DFT results

VN on AlGaN2(0001)
functional: r2SCAN with HSE06 band edges
remark: this method failed its lab check
Schottky barrier to the conduction band: 1.84 eV
Schottky barrier to the valence band: 2.35 eV

Pm-3m TbHg(100)/Pnna GeAsSe(001)
functional: r2SCAN+rVV10 with HSE06 band edges
remark: this method failed a lab check: a barrier's change between two metals on one substrate; 4f levels left out
Schottky barrier to the conduction band: 1.42 eV
Schottky barrier to the valence band: 0.85 eV

interface between a-Hf0.9Sc0.1O1.95 and GaP
functional: r2SCAN with hybrid band edges
remark: a learned potential made the glass; this method failed its lab check
CBO (insulator relative to the semiconductor): 1.496 eV
VBO (hole barrier): 2.329 eV

R32 Ni3S2(21-31)/R-3 Te4O9(0001)
functional: r2SCAN+rVV10 with HSE06 band edges
remark: this method failed a lab check: a barrier's change between two metals on one substrate
Schottky barrier to the conduction band: 1.37 eV
Schottky barrier to the valence band: 2.25 eV

Pm-3m Sr3SnO(110)/Fm-3m SnF3(110)
functional: r2SCAN+rVV10 with HSE06 band edges
remark: this method failed a lab check: a barrier's change between two metals on one substrate
Schottky barrier to the conduction band: 0.44 eV
Schottky barrier to the valence band: 3.53 eV

HfNi2Ga on 4H-SiC(000-1)
functional: r2SCAN with HSE06 band edges
remark: this method failed its lab check
Schottky barrier to the conduction band: 1.51 eV
Schottky barrier to the valence band: 1.62 eV

P6/mmm AlB2(0001) on C2 BaTi2O5(001)
functional: r2SCAN+rVV10 with HSE06 band edges
remark: this method failed a lab check: a barrier's change between two metals on one substrate
Schottky barrier to the conduction band: 2.91 eV
Schottky barrier to the valence band: 0.66 eV

Sm on AlSb(110)
functional: r2SCAN with HSE06 band edges
remark: this method failed a lab check: a barrier's change between two contacts on one III–V crystal; this method failed a lab check: a barrier's change between two nitrides or other such compounds on Si or Ge; 4f levels left out
Schottky barrier to the conduction band: 1.00 eV
Schottky barrier to the valence band: 0.57 eV

P6_3/mmc Ru(0001)/F-43m GaN(110)
functional: r2SCAN+rVV10 with HSE06 band edges
remark: this method failed a lab check: a barrier's change between two metals on one substrate
Schottky barrier to the conduction band: 0.975 eV
Schottky barrier to the valence band: 2.03 eV
lab value: Ru on GaN: Schottky barrier for electrons 1.04 eV (n-type, Pt/Ru bilayer contact, C-V)

C2/c Ta6S(10-1) on I-42m Zr3GeO8(001)
functional: r2SCAN+rVV10 with HSE06 band edges
remark: this method failed a lab check: a barrier's change between two metals on one substrate
Schottky barrier to the conduction band: 1.12 eV
Schottky barrier to the valence band: 4.60 eV

PdSb2 on a GaAs(001) substrate
functional: r2SCAN with HSE06 band edges
remark: this method failed its lab check
Schottky barrier to the conduction band: 0.89 eV
Schottky barrier to the valence band: 0.34 eV

P-62m Pt2Ge(11-21) on R-3 CaPdF6(01-12)
functional: r2SCAN+rVV10 with HSE06 band edges
remark: this method failed a lab check: a barrier's change between two metals on one substrate
Schottky barrier to the conduction band: 1.28 eV
Schottky barrier to the valence band: 3.16 eV